We ran r2SCAN on Cs3Ga2F9 (P6_3/mmc) (temp. 300 K) and found that its cutoff frequency for 50% of the phonon heat transport is 36 cm⁻¹ and its cutoff frequency for 90% of the phonon heat transport is 246 cm⁻¹. We ran r2SCAN on HfTi2Ni3PdAs4 (Pm) (at 300 K) and found that its cutoff frequency for 50% of the phonon heat transport is 46 cm⁻¹ and its cutoff frequency for 90% of the phonon heat transport is 93 cm⁻¹. When CaBi2O4 (C2/m) (temp. 300 K) is calculated with r2SCAN, the cutoff frequency for 50% of the phonon heat transport is 49 cm⁻¹ and the cutoff frequency for 90% of the phonon heat transport is 231 cm⁻¹. When Sc2CrVO6 (R3) (temp. 300 K) is calculated with r2SCAN+U, the cutoff frequency for 50% of the phonon heat transport is 101 cm⁻¹ and the cutoff frequency for 90% of the phonon heat transport is 254 cm⁻¹. When TeS2 (C2) (at 300 K) is calculated with r2SCAN+rVV10, the cutoff frequency for 50% of the phonon heat transport is 41 cm⁻¹ and the cutoff frequency for 90% of the phonon heat transport is 100 cm⁻¹. When Sr3AlP3 (Pnma) (temp. 600 K) is calculated with r2SCAN+rVV10, the cutoff frequency for 50% of the phonon heat transport is 50 cm⁻¹ and the cutoff frequency for 90% of the phonon heat transport is 154 cm⁻¹. We ran r2SCAN on BaBOF3 (P21/c) (at 600 K) and found that its cutoff frequency for 50% of the phonon heat transport is 108 cm⁻¹ and its cutoff frequency for 90% of the phonon heat transport is 765 cm⁻¹. We ran r2SCAN+rVV10 on alpha-MgCl2 (R-3m) (temp. 600 K) and found that its cutoff frequency for 50% of the phonon heat transport is 84 cm⁻¹ and its cutoff frequency for 90% of the phonon heat transport is 174 cm⁻¹. When AgFe(SeO4)2 (C2/m) (temp. 300 K) is calculated with r2SCAN+U, the cutoff frequency for 90% of the phonon heat transport is 316 cm⁻¹. When Ba2CuTeO6 (I4/mmm) (temp. 600 K) is calculated with r2SCAN, the cutoff frequency for 50% of the phonon heat transport is 78 cm⁻¹ and the cutoff frequency for 90% of the phonon heat transport is 348 cm⁻¹. When PuBr3-type DyCl3 (temp. 600 K) is calculated with r2SCAN+rVV10, the cutoff frequency for 50% of the phonon heat transport is 45 cm⁻¹ and the cutoff frequency for 90% of the phonon heat transport is 128 cm⁻¹. We ran r2SCAN+U on CrVMoO7 (P-1) (temp. 600 K) and found that its cutoff frequency for 90% of the phonon heat transport is 395 cm⁻¹. When BaBiO(BO3) (C2/m) (temp. 300 K) is calculated with r2SCAN, the cutoff frequency for 50% of the phonon heat transport is 41 cm⁻¹ and the cutoff frequency for 90% of the phonon heat transport is 199 cm⁻¹. We ran r2SCAN on Li16Ta2ON8 (R-3) (temp. 600 K) and found that its cutoff frequency for 50% of the phonon heat transport is 65 cm⁻¹ and its cutoff frequency for 90% of the phonon heat transport is 218 cm⁻¹. When Zr2Ni2AlSb (I-42d) (temp. 600 K) is calculated with r2SCAN, the cutoff frequency for 50% of the phonon heat transport is 75 cm⁻¹ and the cutoff frequency for 90% of the phonon heat transport is 158 cm⁻¹. We ran r2SCAN on Al2MoO6 (P4_2/mnm) (temp. 300 K) and found that its cutoff frequency for 50% of the phonon heat transport is 107 cm⁻¹ and its cutoff frequency for 90% of the phonon heat transport is 283 cm⁻¹. When Li2EuSiO4 (P3121) (at 600 K) is calculated with r2SCAN, the cutoff frequency for 50% of the phonon heat transport is 54 cm⁻¹ and the cutoff frequency for 90% of the phonon heat transport is 218 cm⁻¹. We ran r2SCAN+U+rVV10 on RbCrCl3 (P-1) (at 300 K) and found that its cutoff frequency for 50% of the phonon heat transport is 33 cm⁻¹ and its cutoff frequency for 90% of the phonon heat transport is 129 cm⁻¹. We ran r2SCAN+rVV10 on AuSO4 (P-1) (temp. 300 K) and found that its cutoff frequency for 50% of the phonon heat transport is 39 cm⁻¹. We ran r2SCAN on Rb2YPuO6 (Fm-3m) (temp. 600 K) and found that its cutoff frequency for 50% of the phonon heat transport is 74 cm⁻¹ and its cutoff frequency for 90% of the phonon heat transport is 311 cm⁻¹. When Al3Te3I (Pnma) (temp. 600 K) is calculated with r2SCAN+rVV10, the cutoff frequency for 50% of the phonon heat transport is 46 cm⁻¹ and the cutoff frequency for 90% of the phonon heat transport is 93 cm⁻¹. We ran r2SCAN+U on BiFeO3 (C2/c) (temp. 300 K) and found that its cutoff frequency for 50% of the phonon heat transport is 50 cm⁻¹ and its cutoff frequency for 90% of the phonon heat transport is 268 cm⁻¹. We ran r2SCAN+rVV10 on RhSeF (P3m1) (at 300 K) and found that its cutoff frequency for 50% of the phonon heat transport is 78 cm⁻¹ and its cutoff frequency for 90% of the phonon heat transport is 135 cm⁻¹. We ran r2SCAN+rVV10 on Bi2Te3 (R3m) (at 300 K) and found that its cutoff frequency for 50% of the phonon heat transport is 21 cm⁻¹ and its cutoff frequency for 90% of the phonon heat transport is 79 cm⁻¹.